{"compound": "Al2Cr3CuS8", "space_group": "No. 160", "method": "r²SCAN", "electron density-of-states effective mass [m0]": 1.6, "effective density of states in the conduction band at room temperature [per cm³]": 5.3e+19, "ΔE to next CB (same spin) [eV]": 0.05, "hole mass [m0]": 1.9, "hole DOS mass m_dh [m0]": 2.8, "hole effective density of states (Nv) at room temperature [per cm³]": 1.2e+20}
{"compound": "Ba3ErSb3", "space_group": "No. 15", "method": "r²SCAN+rVV10", "electron density-of-states effective mass [m0]": 0.57, "effective density of states in the conduction band at room temperature [per cm³]": 1.1e+19, "ΔE to next CB [eV]": 0.41, "hole mass [m0]": 0.22, "hole DOS mass m_dh [m0]": 0.23, "hole effective density of states (Nv) at room temperature [per cm³]": 2.8e+18}
{"compound": "FeO8P2Tl", "space_group": "No. 12", "method": "r²SCAN+U", "electron density-of-states effective mass [m0]": 1.6, "effective density of states in the conduction band at room temperature [per cm³]": 5.3e+19, "ΔE to next CB (same spin) [eV]": 0.26, "hole mass [m0]": 1.9, "hole DOS mass m_dh [m0]": 2.8, "hole effective density of states (Nv) at room temperature [per cm³]": 1.2e+20}
{"compound": "Ac5NaS8", "space_group": "No. 82", "method": "r²SCAN+rVV10", "electron density-of-states effective mass [m0]": 0.68, "effective density of states in the conduction band at room temperature [per cm³]": 1.4e+19, "ΔE to next CB [eV]": 0.20, "hole mass [m0]": 1.5, "hole DOS mass m_dh [m0]": 2.8, "hole effective density of states (Nv) at room temperature [per cm³]": 1.2e+20}
{"compound": "B2FrO6Ta", "space_group": "No. 31", "method": "r²SCAN", "electron density-of-states effective mass [m0]": 0.82, "effective density of states in the conduction band at room temperature [per cm³]": 1.9e+19, "ΔE to next CB [eV]": 0.27, "hole mass [m0]": 2.6, "hole DOS mass m_dh [m0]": 4.9, "hole effective density of states (Nv) at room temperature [per cm³]": 2.7e+20}
{"compound": "beta-calcium chromite", "method": "r²SCAN+U", "electron density-of-states effective mass [m0]": 14, "effective density of states in the conduction band at room temperature [per cm³]": 1.3e+21, "ΔE to next CB (same spin) [eV]": 0.00, "hole mass [m0]": 11, "hole DOS mass m_dh [m0]": 12, "hole effective density of states (Nv) at room temperature [per cm³]": 9.9e+20}
{"compound": "Ac4LaN5", "space_group": "No. 79", "method": "r²SCAN", "electron density-of-states effective mass [m0]": 0.42, "effective density of states in the conduction band at room temperature [per cm³]": 6.8e+18, "ΔE to next CB [eV]": 1.20, "hole mass [m0]": 0.71, "hole DOS mass m_dh [m0]": 1.5, "hole effective density of states (Nv) at room temperature [per cm³]": 4.6e+19}
{"compound": "C12H32S2Si4", "space_group": "P-1", "method": "r²SCAN+rVV10", "electron density-of-states effective mass [m0]": 2.0, "effective density of states in the conduction band at room temperature [per cm³]": 6.9e+19, "ΔE to next CB [eV]": 0.27, "hole mass [m0]": 4.7, "hole DOS mass m_dh [m0]": 8.5, "hole effective density of states (Nv) at room temperature [per cm³]": 6.2e+20}
{"compound": "iron(III) phosphate", "space_group": "No. 20", "method": "r²SCAN+U", "electron density-of-states effective mass [m0]": 22, "effective density of states in the conduction band at room temperature [per cm³]": 2.6e+21, "ΔE to next CB (same spin) [eV]": 0.01, "hole mass [m0]": 3.1, "hole DOS mass m_dh [m0]": 4.3, "hole effective density of states (Nv) at room temperature [per cm³]": 2.2e+20}
{"compound": "PrS6Tm3", "space_group": "No. 11", "method": "r²SCAN", "electron density-of-states effective mass [m0]": 0.77, "effective density of states in the conduction band at room temperature [per cm³]": 1.7e+19, "ΔE to next CB [eV]": 0.64, "hole mass [m0]": 0.73, "hole DOS mass m_dh [m0]": 0.97, "hole effective density of states (Nv) at room temperature [per cm³]": 2.4e+19}
{"compound": "Br6PaPd", "space_group": "No. 12", "method": "r²SCAN+rVV10", "electron density-of-states effective mass [m0]": 8.6, "effective density of states in the conduction band at room temperature [per cm³]": 6.3e+20, "ΔE to next CB (same spin) [eV]": 0.10, "hole mass [m0]": 3.7, "hole DOS mass m_dh [m0]": 7.4, "hole effective density of states (Nv) at room temperature [per cm³]": 5.1e+20}
{"compound": "CeNaSTe", "space_group": "No. 160", "method": "r²SCAN+rVV10", "electron density-of-states effective mass [m0]": 22, "effective density of states in the conduction band at room temperature [per cm³]": 2.6e+21, "ΔE to next CB (same spin) [eV]": 0.01, "hole DOS mass m_dh [m0]": 28, "hole effective density of states (Nv) at room temperature [per cm³]": 3.7e+21, "splitting between the top valence band and the next same-spin band [eV]": 0.93}
{"compound": "C9H11NO5S", "space_group": "P21", "method": "r²SCAN+rVV10", "electron density-of-states effective mass [m0]": 10, "effective density of states in the conduction band at room temperature [per cm³]": 8.2e+20, "ΔE to next CB [eV]": 0.00, "hole mass [m0]": 19, "hole DOS mass m_dh [m0]": 11, "hole effective density of states (Nv) at room temperature [per cm³]": 8.6e+20}
{"compound": "potassium trifluorostannate(II)", "space_group": "No. 2", "method": "r²SCAN", "electron density-of-states effective mass [m0]": 4.8, "effective density of states in the conduction band at room temperature [per cm³]": 2.6e+20, "ΔE to next CB [eV]": 0.08, "hole mass [m0]": 3.6, "hole DOS mass m_dh [m0]": 3.3, "hole effective density of states (Nv) at room temperature [per cm³]": 1.5e+20}
{"compound": "NbO8Ti3", "space_group": "No. 12", "method": "r²SCAN+U", "electron density-of-states effective mass [m0]": 2.3, "effective density of states in the conduction band at room temperature [per cm³]": 8.6e+19, "ΔE to next CB (same spin) [eV]": 0.00, "hole mass [m0]": 10, "hole DOS mass m_dh [m0]": 12, "hole effective density of states (Nv) at room temperature [per cm³]": 1e+21}
{"compound": "AuTe2Y", "space_group": "No. 8", "method": "r²SCAN+rVV10", "electron density-of-states effective mass [m0]": 0.82, "effective density of states in the conduction band at room temperature [per cm³]": 1.9e+19, "ΔE to next CB [eV]": 0.54, "hole mass [m0]": 0.37, "hole DOS mass m_dh [m0]": 0.49, "hole effective density of states (Nv) at room temperature [per cm³]": 8.7e+18}
{"compound": "BaN2O2Si2", "space_group": "No. 36", "method": "r²SCAN", "electron density-of-states effective mass [m0]": 1.3, "effective density of states in the conduction band at room temperature [per cm³]": 3.9e+19, "ΔE to next CB [eV]": 1.97, "hole mass [m0]": 2.8, "hole DOS mass m_dh [m0]": 2.5, "hole effective density of states (Nv) at room temperature [per cm³]": 9.7e+19}
{"compound": "La2PuS6Tl3", "space_group": "No. 12", "method": "r²SCAN+rVV10", "electron density-of-states effective mass [m0]": 14, "effective density of states in the conduction band at room temperature [per cm³]": 1.3e+21, "ΔE to next CB (same spin) [eV]": 0.06, "hole DOS mass m_dh [m0]": 20, "hole effective density of states (Nv) at room temperature [per cm³]": 2.3e+21, "splitting between the top valence band and the next same-spin band [eV]": 0.13}
{"compound": "C6H15BrN2O4", "space_group": "P21", "method": "r²SCAN+rVV10", "electron density-of-states effective mass [m0]": 13, "effective density of states in the conduction band at room temperature [per cm³]": 1.1e+21, "ΔE to next CB [eV]": 0.00, "hole mass [m0]": 9.7, "hole DOS mass m_dh [m0]": 8.0, "hole effective density of states (Nv) at room temperature [per cm³]": 5.7e+20}
{"compound": "F7HfTm", "space_group": "No. 4", "method": "r²SCAN", "electron density-of-states effective mass [m0]": 3.1, "effective density of states in the conduction band at room temperature [per cm³]": 1.4e+20, "ΔE to next CB [eV]": 0.03}
{"compound": "O8P2SmTb", "space_group": "No. 119", "method": "r²SCAN", "electron density-of-states effective mass [m0]": 4.2, "effective density of states in the conduction band at room temperature [per cm³]": 2.2e+20, "ΔE to next CB [eV]": 0.11, "hole mass [m0]": 3.3, "hole DOS mass m_dh [m0]": 4.5, "hole effective density of states (Nv) at room temperature [per cm³]": 2.4e+20}
{"compound": "barium trisulfide", "space_group": "No. 41", "method": "r²SCAN+rVV10", "electron density-of-states effective mass [m0]": 1.5, "effective density of states in the conduction band at room temperature [per cm³]": 4.6e+19, "ΔE to next CB [eV]": 0.00, "hole mass [m0]": 0.85, "hole DOS mass m_dh [m0]": 0.83, "hole effective density of states (Nv) at room temperature [per cm³]": 1.9e+19}
{"compound": "InK3Pb8Rb2", "space_group": "No. 166", "method": "r²SCAN", "electron density-of-states effective mass [m0]": 0.81, "effective density of states in the conduction band at room temperature [per cm³]": 1.8e+19, "ΔE to next CB [eV]": 0.07, "hole mass [m0]": 0.16, "hole DOS mass m_dh [m0]": 0.56, "hole effective density of states (Nv) at room temperature [per cm³]": 1.1e+19}
{"compound": "P3Sr", "space_group": "No. 12", "method": "r²SCAN", "electron density-of-states effective mass [m0]": 0.58, "effective density of states in the conduction band at room temperature [per cm³]": 1.1e+19, "ΔE to next CB [eV]": 0.45, "hole mass [m0]": 0.62, "hole DOS mass m_dh [m0]": 1.9, "hole effective density of states (Nv) at room temperature [per cm³]": 6.6e+19}